Computed values

| crystal | symmetry | theory | CIE 1976 lightness | a* coordinate in CIELAB color space | b* | chroma (C*ab) |
|---|---|---|---|---|---|---|
| bismuth palladium fluoride (BiPdF6) | Fm-3m | r2SCAN | 37 | -3 | -18 | 18 |
| yttrium niobium iridium germanide (Y2NbIr4Ge3) | P-4m2 | r2SCAN | 72 | 1 | -4 | 4 |
| intermetallic BaPt2Sn | Pmmn | r2SCAN | 79 | -2 | 16 | 16 |
| CuAgSb2Se4 | C2 | r2SCAN+rVV10 | 74 | -1 | 1 | 1 |